tetragonal Hf3GeO8 (I-42m)
functional: DFT-r2SCAN
powder d: 2.15 pm/V
largest d with pump and harmonic polarised alike: 2.94 pm/V
Miller ratio: 0.049 pm/V

monoclinic intermetallic AuInGa3 (P2_1/m)
functional: DFT-r2SCAN
interband ε2 (0.5 eV): 153
interband ε2 (0.75 eV): 107
interband ε2 (1 eV): 81
interband ε2 (1.25 eV): 61
interband ε2 (1.5 eV): 44
interband ε2 (2 eV): 26

monoclinic Cu6BaTe6Se (P2)
functional: DFT-HSE06
calculated least direct gap: 0.28 eV
calculated band gap with spin-orbit coupling: 0.23 eV
calculated least direct gap with spin-orbit coupling: 0.29 eV

rhombohedral Hf3K2OF12 (R-3m), at T = 300 K
functional: DFT-r2SCAN
lattice thermal conductivity: 1.6 W/(m K)
isotopically pure lattice thermal conductivity: 1.6 W/(m K)
lattice thermal conductivity in 100 nm grains: 1.4 W/(m K)
lattice thermal diffusivity: 0.61 mm²/s
isochoric heat capacity: 2.58 MJ/(m³ K)
heat capacity weighted anharmonic linewidth percent of frequency: 3.4

beta-Ga2O3, Li–vacancy defect pair (Li(Ga)–V(O))
functional: DFT-r2SCAN
transition level above valence band (+2/+1): -0.08 eV
transition level above valence band (+1/0): 0.24 eV
transition level above valence band (0/-2): 2.61 eV

rhombohedral TaCu3S3Te (R3m), neutral Ta self-interstitial (Ta(i)), 32-atom cell, chemical potentials of the pure elements
functional: DFT-r2SCAN
formation energy: 3.7 eV

YNiCuSn2 (I-4m2)
functional: DFT-r2SCAN
colour CIELAB (L*): 73
colour CIELAB (a*): -2
colour CIELAB (b*): -1
colour CIELAB (C*): 3

rhombohedral AuCa2O2Br (R-3m)
functional: vdW-DF3-opt2
elastic constant C33: 113.4 GPa
elastic constant C44: 15.72 GPa
Poisson's ratio (Hill average): 0.341
longitudinal speed of sound in a polycrystal: 4.101 km/s
transverse speed of sound in a polycrystal: 2.016 km/s
elastic Debye temperature: 250.0 K